SrCaAu3Ag (C2, monoclinic) by vdW-DF (remark: doubtful: it includes the strain energy of another functional's geometry) -> ΔH_mix relative to Sr2Au3Ag (Fmmm) and Ca2Au3Ag (Fmmm) 4.777 meV atom⁻¹